First-principles data

According to PET-OMAD-S (machine-learned potential), Au$_2$Ag (P6$_3$/mmc, hexagonal) has a volume of the conventional unit cell of 102.6 Å³ and a number of atoms in the cell of 6.
At the r2SCAN level, CaAl$_2$Si$_6$O$_{16}$ (P1, triclinic) shows a volume of the conventional unit cell (Z = 1) of 351.2 Å³.
At the SevenNet-0 (machine-learned potential) level, Ag2ZnSnTe4 (Fmm2) shows a volume of the conventional unit cell of 1061 Å³ and a number of formula units Z of 4.
According to HISS, hcp aluminium (P6$_3$/mmc, hexagonal) has a volume of the conventional unit cell (2 atoms) of 32.48 Å³.
According to GFN1-xTB (tight binding), Ge$_4$C (Imma, orthorhombic) has a volume of the conventional unit cell of 389.2 Å³, a number of atoms in the cell of 20 and a volume per atom of 19.46 Å³.
According to r2SCAN+rVV10, CuFeCl$_6$ (R3, rhombohedral) has a volume of the conventional unit cell (hexagonal axes, 24 atoms) of 533.8 Å³.
According to HSE06+D3, Sb$_2$S$_2$Te (R-3m, rhombohedral) has a volume of the conventional unit cell (hexagonal axes, Z = 3) of 405.8 Å³.
At the PBE level, ordered Sb$_2$S$_{1.5}$Te$_{1.5}$ (C2/m, monoclinic) shows a volume of the conventional unit cell (20 atoms) of 612.9 Å³ and a volume per atom of 30.64 Å³.
According to rev-vdW-DF2, GeBi2Te4 (I-4m2) has a volume of the conventional unit cell (14 atoms) of 469.1 Å³ and a volume per atom of 33.50 Å³.
According to PBEsol, Ti$_5$Pt (P2/m, monoclinic) has a volume of the conventional unit cell of 95.55 Å³, a number of atoms in the cell of 6 and a volume per atom of 15.92 Å³.
According to B3LYP, MnBr2 (P-3m1) (remark: it relaxed far from the starting structure) has a volume of the conventional unit cell (3 atoms) of 148.5 Å³.
According to PBEsol, Mn$_3$Fe (Pm-3m, cubic) has a volume of the conventional unit cell of 40.85 Å³, a number of atoms in the cell of 4 and a volume per atom of 10.21 Å³.
According to r2SCAN, YScSn$_2$ (Amm2, orthorhombic) has a volume of the conventional unit cell (Z = 2) of 206.0 Å³.
At the r2SCAN+rVV10 level, FeRh$_2$Te$_4$ (C2/m, monoclinic) shows a volume of the conventional unit cell (14 atoms) of 329.8 Å³ and a volume per atom of 23.56 Å³.
At the r2SCAN+rVV10 level, Na$_5$WSbSe$_8$ (Pnc2, orthorhombic) shows a volume of the conventional unit cell of 813.0 Å³ and a number of atoms in the cell of 30.
At the r2SCAN level, Na$_2$WO$_4$ (sodium wolframate) (Fddd, orthorhombic) shows a volume of the conventional unit cell of 845.0 Å³, a number of atoms in the cell of 56 and a volume per atom of 15.09 Å³.
At the BLYP level, K$_3$CdB$_5$O$_{10}$ (P2$_1$/c, monoclinic) (remark: it relaxed far from the starting structure) shows a volume of the conventional unit cell of 1177 Å³ and a number of atoms in the cell of 76.
At the HSE06 level, CoAgSn$_6$ (R-3, rhombohedral) shows a volume of the conventional unit cell (hexagonal axes, 24 atoms) of 579.3 Å³.
According to r2SCAN+rVV10, Zn$_3$In$_2$S$_6$ (P3m1, trigonal) has a volume of the conventional unit cell (11 atoms) of 234.2 Å³.
According to PBEsol, YP$_2$ (Pnma, orthorhombic) has a volume of the conventional unit cell (Z = 4) of 219.4 Å³.
At the r2SCAN+D3(BJ) level, ScInSe$_3$ (P3m1, trigonal) shows a volume of the conventional unit cell (5 atoms) of 138.5 Å³.
According to r2SCAN+rVV10, NaBiHgCl$_6$ (P-31c, trigonal) has a volume of the conventional unit cell of 488.9 Å³ and a number of formula units Z of 2.
According to r2SCAN, Ni11Fe4S16 (P-3m1) has a volume of the conventional unit cell of 452.6 Å³ and a number of atoms in the cell of 31.
At the r2SCAN level, Li$_6$Ir$_2$O$_7$ (P-1, triclinic) shows a volume of the conventional unit cell of 139.5 Å³ and a number of atoms in the cell of 15.
At the Stillinger-Weber (force field) level, Zn2CdHg4STe6 (Cm) shows a volume of the conventional unit cell of 857.8 Å³ and a number of formula units Z of 2.
At the r2SCAN level, CrCu$_8$ (I4/mmm, tetragonal) shows a volume of the conventional unit cell (Z = 2) of 214.0 Å³.
At the r2SCAN level, L12 ScIr$_3$ shows a volume of the conventional unit cell of 60.16 Å³, a number of atoms in the cell of 4 and a volume per atom of 15.04 Å³.
At the r2SCAN level, BeHF (I2$_1$2$_1$2$_1$, orthorhombic) shows a volume of the conventional unit cell of 124.4 Å³ and a number of atoms in the cell of 12.
At the r2SCAN+D3(BJ)-ATM level, Nb$_5$Mo$_3$C$_4$ (Cm, monoclinic) shows a volume of the conventional unit cell (Z = 2) of 320.6 Å³.
At the LDA level, SrCaPb (Pnma) shows a volume of the conventional unit cell of 398.2 Å³ and a number of formula units Z of 4.
According to r2SCAN, CsCu$_5$S$_3$ (Pmma, orthorhombic) has a volume of the conventional unit cell of 337.0 Å³, a number of formula units Z of 2 and a volume per atom of 18.72 Å³.
At the SCAN level, ThCr2Si2-type BaRu$_2$As$_2$ shows a volume of the conventional unit cell (10 atoms) of 212.3 Å³ and a volume per atom of 21.23 Å³.